Simulation summary

BaGaGe [P63/mmc] was studied in r2SCAN meta-GGA, where its unit cell volume equals 334.7 Å³ and its number of formula units Z equals 4.
KRbAl2S4 [#6] was studied in SevenNet-0 (machine-learned potential), where its unit cell volume (8 atoms) equals 259.1 Å³.